Simulation summary

- trigonal HgMg2SSe2 (P3m1, #156): r²SCAN+D3(BJ)+SOC unit-cell volume 153.5 Å³, number of atoms in the cell 6
- orthorhombic Ba2Au2In (Immm, #71): GGA-PBEsol cell volume V (10 atoms) 293.2 Å³
- monoclinic RhAu5 (C2/m, #12): r²SCAN cell volume 202.5 Å³, number of formula units Z 2, volume per atom 16.88 Å³
- trigonal NbTaMo4 (P3m1, #156): HSE volume of the conventional unit cell 96.69 Å³, number of formula units Z 1
- tetragonal LiBiTi2O6 (P4/mmm, #123): r²SCAN volume of the unit cell 114.9 Å³, number of atoms in the cell 10
- Sr3Fe3SbSi2O14 (P321): r²SCAN+U unit cell volume 310.3 Å³, number of formula units Z 1
- monoclinic Pb5SnS6 (P2/m, #10): PET-MAD-S 1.6 (machine-learned potential) volume of the conventional unit cell 317.6 Å³, number of atoms in the cell 12
- orthorhombic Ag2Tl (Cmcm, #63): r²SCAN unit cell volume (Z = 4) 247.3 Å³